Calculated properties

gallium aluminum nitride (GaAl3N4) (space group No. 8), N_i defect; r2SCAN with HSE06 band edges; unpaired electron number in the q = +3 state: 0.00; unpaired electron number in the q = +2 state: 1; unpaired electron number in the q = +1 state: 2; unpaired electron number in the q = 0 state: 1; unpaired electron number in the q = -1 state: 0.00
C18H18N4O8S2Zn (space group No. 2); r2SCAN + SOC; bandgap (r2SCAN, SOC included): 2.82 eV
L21 Fe2VGa; r²SCAN; logarithmic volume derivative of the magnetic moment: 1.79; inverse volume compressibility: 159 GPa
barium tin oxide (BaSn3O4) (space group No. 190), for T = 300 K; r²SCAN; ω at 50% κ_ph accumulation: 35 cm⁻¹; ω at 90% κ_ph accumulation: 118 cm⁻¹